Calculated properties

We ran BLYP on Ga₅Co₂La (Immm, No. 71) and found that its density of states within about 0.4 eV of the Fermi energy is 0.615 states/eV per atom.
When a neutral Mo vacancy in MoNi3 (P63/mmc) (24-atom cell) is calculated with DFT-LDA, the density of states within about 0.4 eV of the Fermi energy is 0.885 states/eV per atom.
When SnAlCo₂Fe₈ (I4/mmm, No. 139) is calculated with DFT-LDA, the density of states within about 0.4 eV of the Fermi energy is 1.126 states/eV per atom, the spin polarization ratio near the Fermi energy is -20.99 % and the highest spin moment of any atom is 2.575 Bohr magnetons.
When a neutral vacant Y site (next to 3 Si and 3 Te) in Y₆Si₂AsTe₃ (P1̄, No. 2) (36-atom cell) is calculated with r²SCAN+D3(BJ)+SOC, the density of states within about 0.4 eV of the Fermi energy is 0.235 states/eV per atom.
When AlB2-type hafnium diboride is calculated with PBEsol+SOC, the density of states within about 0.4 eV of the Fermi energy is 0.096 states/eV per atom.
We ran DFT (r2SCAN) on Se substituting for S in NbS (P-6m2) (12.5% Se) (remark: doubtful: the cells may differ in a second way, such as a distortion that only some of them made, so their differences needn't come from the stated change) and found that its density of states within about 0.4 eV of the Fermi energy is 0.563 states/eV per atom.
We ran TM on Al₆Rh₂NiCo₂Ru (Pmm2, No. 25) and found that its density of states within about 0.4 eV of the Fermi energy is 0.343 states/eV per atom.
When Sn₃Si₂Ge₄C₃ (Cm, No. 8) is calculated with HSE03, the density of states within about 0.4 eV of the Fermi energy is 0.031 states/eV per atom and the formation energy referenced to the R3m phases of SnGe₂C and SnSi₂C is -35.30 meV atom⁻¹.